Simulation summary

Calculations on C10H4Cl5NO2S in P-1, no. 2 with rev-vdW-DF2 yield a cell volume (Z = 2) of 686.9 Å³ and a volume per atom of 14.93 Å³.
With r2SCAN meta-GGA, we obtain for Rh2PtNa2O6 in C2/m, no. 12 a cell volume V (22 atoms) of 260.9 Å³ and a volume per atom of 11.86 Å³.
With r2SCAN meta-GGA, we obtain for strontium nickel niobate in P-3c1, no. 165 a conventional cell volume of 380.1 Å³, a number of atoms in the cell of 30 and a volume per atom of 12.67 Å³.
With rev-vdW-DF2, we obtain for Ba2BiNbO6 in R3 a unit-cell volume (hexagonal axes) of 510.3 Å³, a number of formula units Z of 3 and a volume per atom of 17.01 Å³.
With r2SCAN meta-GGA, we obtain for Ba6In4NOF25 in Pm a volume of the conventional unit cell (Z = 1) of 542.8 Å³ and a volume per atom of 14.67 Å³.
With r2SCAN meta-GGA, we obtain for RhAlF6 in R32, no. 155 a conventional cell volume (hexagonal axes) of 532.8 Å³ and a number of formula units Z of 6.
With GGA-PBEsol, we obtain for cubic strontium difluoride in Fm-3m, no. 225 a unit-cell volume of 191.8 Å³ and a number of formula units Z of 4.
With r2SCAN meta-GGA, we obtain for CuNiVMg3 in F-43m, no. 216 a volume of the conventional unit cell of 1556 Å³ and a number of formula units Z of 16.
Calculations on diamond cubic elemental silicon in Fd-3m, no. 227 with DFT-LDA yield a unit cell volume of 156.5 Å³ and a number of atoms in the cell of 8.
With Stillinger-Weber (force field), we obtain for ZnCd5Se6 in R3, no. 146 a cell volume V (hexagonal axes) of 965.2 Å³ and a number of formula units Z of 3.
Calculations on CaScGeH in P-6m2 with PET-OMAD-S (machine-learned potential) yield a cell volume V of 74.95 Å³ and a number of atoms in the cell of 4.
Calculations on AgFr4Br3 in Cmmm, no. 65 with r2SCAN+SOC yield a cell volume of 845.4 Å³, a number of atoms in the cell of 16 and a volume per atom of 52.84 Å³.
Calculations on IrMoSr in P4/nmm, no. 129 with MS-B86bl yield a conventional cell volume of 147.3 Å³ and a number of atoms in the cell of 6.
Calculations on Sn16NbLu7 in P-1, no. 2 with r2SCAN meta-GGA yield a cell volume of 1175 Å³, a number of formula units Z of 2 and a volume per atom of 24.47 Å³.
Calculations on In2CuCo in P-6m2, no. 187 with PET-OMat-S (machine-learned potential) yield a conventional cell volume (4 atoms) of 68.76 Å³ and a volume per atom of 17.19 Å³.
Calculations on Ga3NiCo2 in P2_1/m, no. 11 with r2SCAN meta-GGA yield a volume of the conventional unit cell of 141.8 Å³ and a number of atoms in the cell of 12.